Simulation summary

Formula; Symmetry; System; Method; Remark; Computed E_gap [eV]; expt.
ZrCo3; R-3m; -; r2SCAN; -; 0.00; -
FeOCl-type INTi; -; -; HSE06; -; 0.54; -
AuNb; P21/m; -; BEEF-vdW; -; 0.00; -
Nd2CoPtO6; P21/c; -; HSE06; 4f levels left out; 3.30; -
HfN5Ta2Ti2; R-3m; fixed HfTi2Mo2N5 cell; HSE06; -; 0.00; -
Mg4N12P6Te; I-43m; -; GW (G0W0@r2SCAN); -; 7.01; -
Cu3Mo; Pmmn; -; PBEsol+DMFT; -; 0.00; -
CdGa2Se2Te2; C2; -; HSE06; -; 1.96; -
GaHfPdRu; F-43m; fixed HfPdNiGa cell; PBEsol+SOC; -; 0.00; -
NaGaTe2; I4/mcm; -; HSE06; -; 0.92; -
CoH6KZn; P312; at 5 gigapascals; PBEsol; -; 1.40; -
Ni3Pt3V; P63/m; -; r2SCAN; -; 0.00; -
Cs2Ge3Hf3O16RbSb; Pc; -; r2SCANh; -; 5.21; -
CuRh5; P4/mmm; -; r2SCAN; -; 0.00; -
C8H8N2O; P-1; -; HSE06; -; 3.44; -
Cu2CdO4; I41/a; +3% biaxial strain in the (001) plane; WC; -; 0.20; -
BaCa4Sr8 (100) surface; I4/m; t_film = 7.4 Å; HSE03; -; 0.00; -
Ag6SSe2; P42/mnm; -; HSE06; -; 0.90; -
BBa2Cl17Zr6; I4/m; -; HSE06; -; 1.74; -
rock-salt PbTe; Fm-3m; -; r2SCAN; -; 1.09; band gap = 0.3 eV (rock-salt)
CuInS3Sr (001) surface; P21/m; t_film = 8.1 Å; HSE06; -; 1.51; -
AsNiZn; F-43m; -; r2SCAN; -; 0.00; -
Cl2F5Mn2Tl3; I4/mmm; -; HSE06; -; 3.99; -
F6IrTl; R-3m; -; HSE06; -; 1.60; -